Calculated properties

In2GeS [R-3m] / HSE03 / wavenumber of the lowest-lying optical phonon at the Brillouin zone centre (negative if imaginary): 79.76 cm^-1
PbSnSeTe [R-3m] / rev-vdW-DF2 / wavenumber of the lowest-lying optical phonon at the Brillouin zone centre (negative if imaginary): -25.72 cm^-1
PtNi2Co3 [P4/mmm], same cell size and shape as PtNi2Al3 / BEEF-vdW / wavenumber of the lowest-lying optical phonon at the Brillouin zone centre (negative if imaginary): 78.78 cm^-1
CrCdAlF6 [P312], on the lattice of CrCdInF6 / SevenNet-l3i5 (machine-learned potential) / wavenumber of the lowest-lying optical phonon at the Brillouin zone centre (negative if imaginary): -41.07 cm^-1
ZrRuRhGa [F-43m] / LDA / wavenumber of the lowest-lying optical phonon at the Brillouin zone centre (negative if imaginary): 184.2 cm^-1
Hg6BeS2Se5 [R3m] / PBEsol / wavenumber of the lowest-lying optical phonon at the Brillouin zone centre (negative if imaginary): 14.41 cm^-1
CuZn2AlSe4 [I-42m] / PET-OMat-S (machine-learned potential) / wavenumber of the lowest-lying optical phonon at the Brillouin zone centre (negative if imaginary): 65.16 cm^-1 / Tr(κL)/3 at room temperature: 6.644 W/(m K) / κL (⊥ c, 300 K): 6.607 W/(m K) / c-axis phonon thermal conductivity κph at room temperature: 6.715 W/(m K) / average κL at room temperature (isotopically pure): 6.770 W/(m K)
In2ZnSnN4 [Pm] / PBEsol / wavenumber of the lowest-lying optical phonon at the Brillouin zone centre (negative if imaginary): 80.47 cm^-1
CuHg2InTe4 [I-42m] / PET-OMAD-S (machine-learned potential) / wavenumber of the lowest-lying optical phonon at the Brillouin zone centre (negative if imaginary): 24.14 cm^-1
LaScS2 [R3m] / PBEsol / wavenumber of the lowest-lying optical phonon at the Brillouin zone centre (negative if imaginary): 138.5 cm^-1 / e-ph resistivity at room temperature (I ∥ ab): 19.95 uOhm cm / phonon contribution to the c-axis resistivity at room temperature: 44.61 uOhm cm / EPC constant λ: 0.154 / mean free path of electrons at room temperature: 13.05 nm
InBrI2 [Cm] / r²SCAN+D3(BJ) / wavenumber of the lowest-lying optical phonon at the Brillouin zone centre (negative if imaginary): 28.29 cm^-1
NaCaCdSb [F-43m] / PET-OMAD-S (machine-learned potential) / wavenumber of the lowest-lying optical phonon at the Brillouin zone centre (negative if imaginary): 70.72 cm^-1